Cu1 Ga1 Mg1 in P-62m by r²SCAN → interband contribution to ε2 at 0.5 eV 117, interband contribution to ε2 at 0.75 eV 92, interband contribution to ε2 at 1 eV 54, interband contribution to ε2 at 1.25 eV 33, interband contribution to ε2 at 1.5 eV 24, interband contribution to ε2 at 2 eV 19